Computed values

| Compound | Space group | Case | Method | Remark | Result |
|---|---|---|---|---|---|
| rhombohedral CaSnSe2 | #166 | - | LDA | - | entropy (298.15 K) 162.68 J/(mol K) |
| monoclinic Mg3Al8 | #12 | - | r2SCAN | - | E_above_hull 35 meV atom⁻¹; cohesive energy 3.05 eV per atom; Fermi-level density of states 0.37 per eV per atom; bare Sommerfeld coefficient 9.7 mJ/(mol K²); mass density 2.49 g/cm3 |
| orthorhombic Ba2Sr3Mg3 | #71 | - | r2SCAN | - | E_above_hull 70 meV atom⁻¹; cohesive energy 1.82 eV per atom; Fermi-level density of states 0.74 per eV per atom; bare Sommerfeld coefficient 14.00 mJ/(mol K²); mass density 2.93 g/cm3 |
| trigonal Ta4IrRuAl6 | #164 | - | PBEsol+DMFT | - | linear specific heat coefficient γ 14.77 mJ/(mol K²) |
| hexagonal Zr3RhAl3Sn2 | #189 | - | PBEsol+DMFT | - | linear specific heat coefficient γ 23.508 mJ/(mol K²) |
| cubic IrPTe | #198 | - | r2SCAN | - | isochoric molar heat capacity at 50 K 13.8 J/(mol K); isochoric molar heat capacity at 100 K 37.2 J/(mol K); isochoric molar heat capacity at 200 K 59.4 J/(mol K); isochoric molar heat capacity at 298 K 66.9 J/(mol K); isochoric molar heat capacity at 600 K 72.6 J/(mol K); isochoric molar heat capacity at 1000 K 74.1 J/(mol K) |
| rhombohedral La2MgPtO6 | #148 | - | r2SCAN | - | phonon contribution to the entropy (T = 50 K) 19 J/(mol K); phonon contribution to the entropy (T = 100 K) 64 J/(mol K); phonon contribution to the entropy (T = 200 K) 151 J/(mol K); phonon contribution to the entropy (T = 298 K) 223 J/(mol K); phonon contribution to the entropy (T = 600 K) 376 J/(mol K); phonon contribution to the entropy (T = 1000 K) 498 J/(mol K) |
| tetragonal Ti2Pd2Zn | #127 | - | r2SCAN | - | E_above_hull 112 meV atom⁻¹; cohesive energy 4.24 eV per atom; Fermi-level density of states 0.52 per eV per atom; bare Sommerfeld coefficient 6.20 mJ/(mol K²); mass density 7.78 g/cm3 |
| a-B0.67Si0.33O1.09N0.383 | - | - | r2SCAN+rVV10 | a learned potential made the glass | lattice vibrational entropy at 300 K 1.43 k_B per atom; E_ZPE 125 meV atom⁻¹ |
| orthorhombic RuCoPtPd | #47 | - | PBEsol+DMFT | - | linear specific heat coefficient γ 35.952 mJ/(mol K²) |
| tetragonal Y2Ir3PtSi4 | #115 | - | r2SCAN | - | E_above_hull 51 meV atom⁻¹; cohesive energy 6.53 eV per atom; Fermi-level density of states 0.34 per eV per atom; bare Sommerfeld coefficient 7.9 mJ/(mol K²); mass density 10.58 g/cm3; energy of formation including the spin-orbit interaction -1.123 eV per atom |
| a-As22Ge15Te63 | - | - | r2SCAN+rVV10 | a learned potential made the glass | lattice vibrational entropy at 300 K 5.63 k_B per atom; E_ZPE 20.8 meV atom⁻¹ |
| orthorhombic V3WCN2 | #44 | ε_biax = -2.4% in the (010) plane | PBEsol+DMFT | - | linear specific heat coefficient γ 12.215 mJ/(mol K²) |
| orthorhombic NbGa | #63 | (010) in-plane biaxial strain of -1.5%, no out-of-plane cell relaxation | PBEsol+DMFT | - | linear specific heat coefficient γ 1.258 mJ/(mol K²) |
| ZnC2O4N4H6 | Pc | - | r2SCAN+rVV10 | - | isochoric molar heat capacity at 50 K 36 J/(mol K); isochoric molar heat capacity at 100 K 83 J/(mol K); isochoric molar heat capacity at 200 K 141 J/(mol K); isochoric molar heat capacity at 298 K 185 J/(mol K); isochoric molar heat capacity at 600 K 279 J/(mol K); isochoric molar heat capacity at 1000 K 338 J/(mol K) |
| hexagonal Ta4ZnGaC2 | #187 | - | r2SCAN | - | E_above_hull 44 meV atom⁻¹; cohesive energy 6.93 eV per atom; Fermi-level density of states 0.32 per eV per atom; bare Sommerfeld coefficient 6.00 mJ/(mol K²); mass density 12.89 g/cm3; energy of formation including the spin-orbit interaction -0.515 eV per atom |